Computed values

Crystal, Space group, Functional, Result
NaScHf2O6, I-42m, SevenNet-l3i5 (machine-learned potential), unit cell volume (Z = 2) 250.5 Å³
Sn6Mn, "Cmcm, orthorhombic", MACE-MPA-0 (machine-learned potential), unit cell volume 721.5 Å³; number of formula units Z 4; volume per atom 25.77 Å³
Al2Cu2O5, "P2/m, monoclinic", r2SCAN, unit cell volume 715.7 Å³; number of formula units Z 8
Sn3Ir2La4Ge2, "C2/m, monoclinic", r2SCAN, unit cell volume 565.8 Å³; number of atoms in the cell 22; volume per atom 25.72 Å³
Al2In2PSb3, "P3m1, trigonal", CAM-B3LYP, unit cell volume 236.8 Å³; number of formula units Z 1
Hg3ZnS4, Amm2, PET-MAD-S 1.6 (machine-learned potential), unit cell volume 389.4 Å³; number of formula units Z 2
Mg3Zn2In, P4/mmm, r2SCAN, unit cell volume 115.3 Å³; number of formula units Z 1
SiGe, "P-3m1, trigonal", GFN1-xTB (tight binding), unit cell volume 92.22 Å³; number of formula units Z 2
Al2CuLiSe4, "I-4, tetragonal", HSE06, unit cell volume 357.8 Å³; number of atoms in the cell 16
SrAg2GaGe, I4mm, r2SCAN, unit cell volume 215.8 Å³; number of formula units Z 2
MnFr2TeO6, "P-6m2, hexagonal", r²SCAN+U, unit cell volume 390.6 Å³; number of formula units Z 2
Ba7Bi(O2)8, P1, PBE0, unit cell volume 416.4 Å³; number of formula units Z 1
Ti2PdBi, I4/mmm, r2SCAN, unit cell volume 357.3 Å³; number of formula units Z 4
PtZr3S6Se2, R-3m, GFN1-xTB (tight binding), unit cell volume (hexagonal axes) 815.0 Å³; number of atoms in the cell 36
zircon-type VLuO4, -, r²SCANh, unit cell volume 304.8 Å³; number of formula units Z 4
Al2Cu3, "R-3m, rhombohedral", AM05, "unit cell volume (hexagonal axes, 15 atoms) 194.5 Å³"